Simulation summary

## LaAuSe2 in C2/m, monoclinic, ε_biax = -3% in the (001) plane, all other strains zero
r2SCAN meta-GGA results
lowest q = 0 optical phonon frequency ν_opt (minus sign if imaginary): 32.58 cm^-1
⟨ε∞⟩: 7.409
polarization-averaged long-wavelength refractive index: 2.722

## TaPtGe in P2_1/m, monoclinic
PET-OMat-S (machine-learned potential) results
lowest q = 0 optical phonon frequency ν_opt (minus sign if imaginary): 67.74 cm^-1

## Cr7Ge in Pm-3, cubic, +1% isotropic strain within the (001) plane
HSE06 hybrid DFT results
lowest q = 0 optical phonon frequency ν_opt (minus sign if imaginary): 136.3 cm^-1

## CuGaSn in Fmmm
PET-OMat-S (machine-learned potential) results
lowest q = 0 optical phonon frequency ν_opt (minus sign if imaginary): 64.99 cm^-1

## LiBeP in R-3m, rhombohedral
PBEsol+D3(BJ) results
lowest q = 0 optical phonon frequency ν_opt (minus sign if imaginary): 122.5 cm^-1

## In3AsS3 in Cm
r²SCAN+D4 results
lowest q = 0 optical phonon frequency ν_opt (minus sign if imaginary): 32.48 cm^-1

## CsK4CuO2Se in P4/mmm, tetragonal, uniaxial ε_[001] = +1.5%, ε⊥ = 0
r2SCAN meta-GGA results
lowest q = 0 optical phonon frequency ν_opt (minus sign if imaginary): 50.86 cm^-1
⟨ε∞⟩: 3.183
polarization-averaged long-wavelength refractive index: 1.784

## BaLaPd2P2 in P-3m1, trigonal, pressurized to 3 GPa
PET-MAD-S 1.6 (machine-learned potential) results
lowest q = 0 optical phonon frequency ν_opt (minus sign if imaginary): 79.95 cm^-1

## In3Al2P3As2 in R3m, at 1.5 GPa
PET-OMat-S (machine-learned potential) results
lowest q = 0 optical phonon frequency ν_opt (minus sign if imaginary): 36.68 cm^-1

## LuNi4Ge in F-43m
DFT (PBEsol) results
lowest q = 0 optical phonon frequency ν_opt (minus sign if imaginary): 48.28 cm^-1

## palladium diantimonide in Pnnm, orthorhombic, uniaxially strained by +2.4% along [010]
r2SCAN meta-GGA results
lowest q = 0 optical phonon frequency ν_opt (minus sign if imaginary): 72.84 cm^-1

## CrNiF6 in R-3, rhombohedral
PET-OMat-S (machine-learned potential) results
lowest q = 0 optical phonon frequency ν_opt (minus sign if imaginary): 117.8 cm^-1

## BaEu4Y in P4/mmm, tetragonal
SevenNet-l3i5 (machine-learned potential) results
lowest q = 0 optical phonon frequency ν_opt (minus sign if imaginary): 24.52 cm^-1

## Hf6PtAl2 in P-62m, at 6 GPa
DFT (PBEsol) results
lowest q = 0 optical phonon frequency ν_opt (minus sign if imaginary): 84.52 cm^-1

## Sr3CaN2Cl2 in R-3m
r2SCAN meta-GGA results
lowest q = 0 optical phonon frequency ν_opt (minus sign if imaginary): 78.13 cm^-1
⟨ε∞⟩: 4.477
polarization-averaged long-wavelength refractive index: 2.116

## MoRhAl in I4mm, tetragonal
DFT (PBEsol) results
lowest q = 0 optical phonon frequency ν_opt (minus sign if imaginary): 177.8 cm^-1
phonon resistivity ρph perpendicular to c at T = 300 K: 25.38 μΩ·cm
e-ph resistivity at 300 K (I ∥ c): 60.92 μΩ·cm
total EPC strength λ: 0.439
conduction-electron mean free path at 300 K: 7.634 nm

## Au2ZnGeTe4 in I-4, tetragonal
r2SCAN meta-GGA results
lowest q = 0 optical phonon frequency ν_opt (minus sign if imaginary): 18.71 cm^-1

## RbNa2As in R-3m, rhombohedral
DFT-LDA results
lowest q = 0 optical phonon frequency ν_opt (minus sign if imaginary): 32.18 cm^-1

## ordered Cs0.75K0.25AgO in P1, triclinic
r2SCAN meta-GGA results
lowest q = 0 optical phonon frequency ν_opt (minus sign if imaginary): 25.09 cm^-1
⟨ε∞⟩: 3.416
polarization-averaged long-wavelength refractive index: 1.848

## Cr2AlB in P6_3/mmc, hexagonal, uniaxial ε_[11-20] = +1.6%, ε⊥ = 0
SevenNet-0 (machine-learned potential) results
lowest q = 0 optical phonon frequency ν_opt (minus sign if imaginary): 71.88 cm^-1

## RuCo4Al5 in Cmmm, orthorhombic
MACE-MPA-0 (machine-learned potential) results
lowest q = 0 optical phonon frequency ν_opt (minus sign if imaginary): 106.7 cm^-1

## SrAg2PbS4 in I-42m, tetragonal, uniaxially strained by -1.5% along [100]
PET-MAD-S 1.6 (machine-learned potential) results
lowest q = 0 optical phonon frequency ν_opt (minus sign if imaginary): 51.48 cm^-1

## Ag4Al in Immm, orthorhombic, pressurized to 5 GPa
r2SCAN meta-GGA results
lowest q = 0 optical phonon frequency ν_opt (minus sign if imaginary): 63.42 cm^-1

## La2SeF2Cl2 in R-3m, rhombohedral, uniaxially strained by -1.2% along [1-100]
HSE06+D3(BJ) results
lowest q = 0 optical phonon frequency ν_opt (minus sign if imaginary): 58.99 cm^-1